compound & symmetry & theory & remark & result \\
\hline
YAu2Ge2 & I4/mmm & HSE06 hybrid DFT & - & cell volume 197.2 Å³; number of formula units Z 2; volume per atom 19.72 Å³ \\
cubic Na$_3$Bi & - & DFT (PBE) & - & cell volume V (16 atoms) 454.6 Å³ \\
HfZrTiN3 & P3m1 & DFT (PBEsol) & - & conventional cell volume (6 atoms) 65.08 Å³ \\
monoclinic GaAlO$_3$ & - & MACE-MPA-0 (machine-learned potential) & - & unit-cell volume 203.1 Å³; number of formula units Z 4; volume per atom 10.15 Å³ \\
Al2GeTe & I-42d & HSEsol & - & cell volume 419.8 Å³; number of atoms in the cell 16; volume per atom 26.24 Å³ \\
Sr2SnO4 & Fddd & MACE-MPA-0 (machine-learned potential) & - & unit cell volume 1014 Å³; number of atoms in the cell 56 \\
Al$_4$AsO$_3$ & I4/mmm, #139 & HSE06 hybrid DFT & - & unit cell volume (Z = 2) 214.7 Å³ \\
ScPb & P21/m & r²SCAN+SOC & - & conventional cell volume 100.0 Å³; number of formula units Z 2; volume per atom 25.01 Å³ \\
C15H13N5O & P-1 & r²SCAN+rVV10 & - & conventional cell volume 644.0 Å³; number of atoms in the cell 68 \\
Li2CdCoF6 & R3 & r²SCAN+U & - & unit cell volume (hexagonal axes) 332.4 Å³; number of formula units Z 3 \\
Cs$_2$Cu$_4$O$_3$ & C2/m, #12 & r²SCAN+rVV10 & - & volume of the unit cell (Z = 4) 812.2 Å³; volume per atom 22.56 Å³ \\
RbAu3Te2 & P-3m1 & r2SCAN meta-GGA & - & unit cell volume 204.7 Å³; number of formula units Z 1 \\
VAu$_2$ & P6/mmm, #191 & MACE-MPA-0 (machine-learned potential) & not the ground state & unit-cell volume 50.49 Å³; number of atoms in the cell 3 \\
V3Fe5Zn2 & P4mm & r2SCAN meta-GGA & - & volume of the unit cell 128.6 Å³; number of formula units Z 1 \\
MgYAu$_4$ & F$\bar{4}$3m, #216 & r²SCAN+rVV10 & - & volume of the unit cell 471.8 Å³; number of formula units Z 4 \\
CaSc$_2$O$_4$ & Fd$\bar{3}$m, #227 & BLYP & - & unit cell volume (Z = 8) 784.2 Å³; volume per atom 14.00 Å³ \\
Tl$_3$As$_5$O$_9$ & P31m, #157 & rev-vdW-DF2 & - & cell volume 331.8 Å³; number of atoms in the cell 17 \\
K$_2$S$_2$O$_4$ClF & Pm, #6 & DFT (PBEsol) & - & unit cell volume (Z = 1) 202.0 Å³ \\
α-BaZn$_2$As$_2$ & - & SCAN & - & volume of the conventional unit cell 458.8 Å³; number of formula units Z 4; volume per atom 22.94 Å³ \\
RePt & Pmma, #51 & r2SCAN meta-GGA & - & unit cell volume 59.16 Å³; number of formula units Z 2 \\
SrTcO$_3$ & Cmc2$_1$, #36 & HSE06 hybrid DFT & - & unit cell volume 1004 Å³; number of formula units Z 16; volume per atom 12.55 Å³ \\
ZrRuCoAl & F$\bar{4}$3m, #216 & HISS & - & volume of the unit cell 228.2 Å³; number of formula units Z 4; volume per atom 14.26 Å³ \\
Sr$_2$Ag$_7$Ga & P$\bar{4}$m2, #115 & r2SCAN meta-GGA & - & cell volume V (10 atoms) 230.1 Å³ \\
Bi$_5$FeTi$_3$O$_{15}$ & Cm, #8 & PBE+U & - & unit cell volume (Z = 2) 654.7 Å³ \\